Computed values

Calculations on Cs$_2$H$_6$TeO$_6$Cl$_2$ (P2$_1$/c, No. 14) with r2SCAN meta-GGA yield a B/G of 2.10, a longitudinal sound velocity of 2.95 km/s, a transverse sound velocity of 1.59 km/s, a Debye sound velocity v$_D$ of 1.78 km/s, a T$_D$ of 212 K and a minimum lattice thermal conductivity κ$_{min}$ of 0.55 W/(m·K).
With r²SCAN+rVV10, we obtain for cubic perovskite cesium cadmium bromide (Pm$\bar{3}$m, No. 221) a B/G of 2.06, a longitudinal sound velocity of 3.30 km/s, a transverse sound velocity of 1.79 km/s, a Debye sound velocity v$_D$ of 2.00 km/s, a T$_D$ of 185 K and a minimum lattice thermal conductivity κ$_{min}$ of 0.37 W/(m·K).
Calculations on spinel CdSc$_2$Se$_4$ with r²SCAN+rVV10 yield a B/G of 3.20, a longitudinal sound velocity of 4.41 km/s, a transverse sound velocity of 2.07 km/s, a Debye sound velocity v$_D$ of 2.33 km/s, a T$_D$ of 237 K and a minimum lattice thermal conductivity κ$_{min}$ of 0.55 W/(m·K).
With r2SCAN meta-GGA, we obtain for scheelite-type sodium periodate a B/G of 1.86, a longitudinal sound velocity of 3.71 km/s, a transverse sound velocity of 2.07 km/s, a Debye sound velocity v$_D$ of 2.31 km/s, a T$_D$ of 285 K and a minimum lattice thermal conductivity κ$_{min}$ of 0.75 W/(m·K).
Calculations on PrBi$_2$O$_4$I (P4/mmm, No. 123) with r2SCAN meta-GGA yield a B/G of 1.84, a longitudinal sound velocity of 3.82 km/s, a transverse sound velocity of 2.15 km/s, a Debye sound velocity v$_D$ of 2.39 km/s, a T$_D$ of 264 K and a minimum lattice thermal conductivity κ$_{min}$ of 0.62 W/(m·K).
Calculations on MnAs$_4$ (C2/m, No. 12) with r2SCAN meta-GGA (remark: metallic, and in good metals electrons carry most of the heat) yield a B/G of 1.42, a longitudinal sound velocity of 3.67 km/s, a transverse sound velocity of 2.21 km/s, a Debye sound velocity v$_D$ of 2.44 km/s, a T$_D$ of 261 K and a minimum lattice thermal conductivity κ$_{min}$ of 0.58 W/(m·K).
Calculations on CuAu$_4$ZnAl$_2$ (R$\bar{3}$m, No. 166) with r2SCAN meta-GGA (remark: metallic, and in good metals electrons carry most of the heat) yield a B/G of 5.41, a longitudinal sound velocity of 3.74 km/s, a transverse sound velocity of 1.44 km/s, a Debye sound velocity v$_D$ of 1.63 km/s, a T$_D$ of 195 K and a minimum lattice thermal conductivity κ$_{min}$ of 0.59 W/(m·K).
With r²SCAN+rVV10, we obtain for Sb$_{16}$S$_3$ (R$\bar{3}$m, No. 166) (remark: metallic, and in good metals electrons carry most of the heat) a B/G of 1.56, a longitudinal sound velocity of 3.47 km/s, a transverse sound velocity of 2.04 km/s, a Debye sound velocity v$_D$ of 2.26 km/s, a T$_D$ of 219 K and a minimum lattice thermal conductivity κ$_{min}$ of 0.45 W/(m·K).
Calculations on Cs$_2$PtBr$_4$ (P4/mmm, No. 123) with r²SCAN+rVV10 yield a B/G of 1.69, a longitudinal sound velocity of 2.14 km/s, a transverse sound velocity of 1.23 km/s, a Debye sound velocity v$_D$ of 1.37 km/s, a T$_D$ of 119 K and a minimum lattice thermal conductivity κ$_{min}$ of 0.22 W/(m·K).
Calculations on CaPdPb (Pnma) with r2SCAN meta-GGA (remark: metallic, and in good metals electrons carry most of the heat) yield a B/G of 3.24, a longitudinal sound velocity of 3.34 km/s, a transverse sound velocity of 1.56 km/s, a Debye sound velocity v$_D$ of 1.76 km/s, a T$_D$ of 182 K and a minimum lattice thermal conductivity κ$_{min}$ of 0.43 W/(m·K).
Calculations on MnFe$_3$Cr$_2$(PO$_4$)$_6$ (P1, No. 1) with r²SCAN+U yield a B/G of 3.68, a longitudinal sound velocity of 7.76 km/s, a transverse sound velocity of 3.47 km/s, a Debye sound velocity v$_D$ of 3.91 km/s, a T$_D$ of 513 K and a minimum lattice thermal conductivity κ$_{min}$ of 1.6 W/(m·K).
With r2SCAN meta-GGA, we obtain for Y3MnIn3Ge2 (P-62m) (remark: metallic, and in good metals electrons carry most of the heat) a B/G of 1.60, a longitudinal sound velocity of 4.56 km/s, a transverse sound velocity of 2.66 km/s, a Debye sound velocity v$_D$ of 2.95 km/s, a T$_D$ of 312 K and a minimum lattice thermal conductivity κ$_{min}$ of 0.69 W/(m·K).
Calculations on Sr$_2$AuGa (P2$_1$/m, No. 11) with r2SCAN meta-GGA (remark: metallic, and in good metals electrons carry most of the heat) yield a B/G of 2.77, a longitudinal sound velocity of 2.98 km/s, a transverse sound velocity of 1.47 km/s, a Debye sound velocity v$_D$ of 1.65 km/s, a T$_D$ of 158 K and a minimum lattice thermal conductivity κ$_{min}$ of 0.34 W/(m·K).
Calculations on NiPtZn$_2$ (I4/mmm, No. 139) with r2SCAN meta-GGA (remark: metallic, and in good metals electrons carry most of the heat) yield a B/G of 2.96, a longitudinal sound velocity of 4.64 km/s, a transverse sound velocity of 2.24 km/s, a Debye sound velocity v$_D$ of 2.52 km/s, a T$_D$ of 319 K and a minimum lattice thermal conductivity κ$_{min}$ of 0.92 W/(m·K).
Calculations on YZr$_8$ (I4/mmm, No. 139) with r2SCAN meta-GGA (remark: metallic, and in good metals electrons carry most of the heat) yield a B/G of 2.74, a longitudinal sound velocity of 4.27 km/s, a transverse sound velocity of 2.11 km/s, a Debye sound velocity v$_D$ of 2.37 km/s, a T$_D$ of 245 K and a minimum lattice thermal conductivity κ$_{min}$ of 0.57 W/(m·K).
Calculations on Ca$_4$MgSe$_5$ (R$\bar{3}$m, No. 166) with r²SCAN+rVV10 yield a B/G of 1.52, a longitudinal sound velocity of 5.20 km/s, a transverse sound velocity of 3.08 km/s, a Debye sound velocity v$_D$ of 3.41 km/s, a T$_D$ of 349 K and a minimum lattice thermal conductivity κ$_{min}$ of 0.75 W/(m·K).
Calculations on Ru$_2$AlSn (Fm$\bar{3}$m, No. 225) with r2SCAN meta-GGA (remark: metallic, and in good metals electrons carry most of the heat) yield a B/G of 1.94, a longitudinal sound velocity of 6.11 km/s, a transverse sound velocity of 3.38 km/s, a Debye sound velocity v$_D$ of 3.76 km/s, a T$_D$ of 456 K and a minimum lattice thermal conductivity κ$_{min}$ of 1.2 W/(m·K).
With r2SCAN meta-GGA, we obtain for ScPd$_8$Al$_2$ (Immm, No. 71) (remark: metallic, and in good metals electrons carry most of the heat) a B/G of 2.86, a longitudinal sound velocity of 4.96 km/s, a transverse sound velocity of 2.42 km/s, a Debye sound velocity v$_D$ of 2.72 km/s, a T$_D$ of 326 K and a minimum lattice thermal conductivity κ$_{min}$ of 0.88 W/(m·K).
Calculations on Rh2Pd4Pt5 (C2/m) with r2SCAN meta-GGA (remark: metallic, and in good metals electrons carry most of the heat) yield a B/G of 2.81, a longitudinal sound velocity of 4.51 km/s, a transverse sound velocity of 2.22 km/s, a Debye sound velocity v$_D$ of 2.49 km/s, a T$_D$ of 301 K and a minimum lattice thermal conductivity κ$_{min}$ of 0.82 W/(m·K).
Calculations on h-lutetium manganite (P6$_3$cm, No. 185) with r²SCAN+U yield a B/G of 2.19, a longitudinal sound velocity of 6.04 km/s, a transverse sound velocity of 3.22 km/s, a Debye sound velocity v$_D$ of 3.60 km/s, a T$_D$ of 469 K and a minimum lattice thermal conductivity κ$_{min}$ of 1.3 W/(m·K).
Calculations on C$_9$H$_8$N$_4$ (P4$_2$/n, No. 86) with r²SCAN+rVV10 yield a B/G of 2.55, a longitudinal sound velocity of 3.59 km/s, a transverse sound velocity of 1.82 km/s, a Debye sound velocity v$_D$ of 2.04 km/s, a T$_D$ of 277 K and a minimum lattice thermal conductivity κ$_{min}$ of 0.83 W/(m·K).
With r2SCAN meta-GGA, we obtain for RbPuP$_2$S$_7$ (P2$_1$/c, No. 14) a B/G of 1.90, a longitudinal sound velocity of 3.20 km/s, a transverse sound velocity of 1.78 km/s, a Debye sound velocity v$_D$ of 1.98 km/s, a T$_D$ of 199 K and a minimum lattice thermal conductivity κ$_{min}$ of 0.43 W/(m·K).
With r2SCAN meta-GGA, we obtain for Y$_4$CS (P2/m, No. 10) (remark: metallic, and in good metals electrons carry most of the heat) a B/G of 1.93, a longitudinal sound velocity of 4.82 km/s, a transverse sound velocity of 2.67 km/s, a Debye sound velocity v$_D$ of 2.97 km/s, a T$_D$ of 304 K and a minimum lattice thermal conductivity κ$_{min}$ of 0.66 W/(m·K).
Calculations on SrZrSiO5 (C2/c) with r2SCAN meta-GGA yield a B/G of 2.13, a longitudinal sound velocity of 6.62 km/s, a transverse sound velocity of 3.56 km/s, a Debye sound velocity v$_D$ of 3.97 km/s, a T$_D$ of 497 K and a minimum lattice thermal conductivity κ$_{min}$ of 1.3 W/(m·K).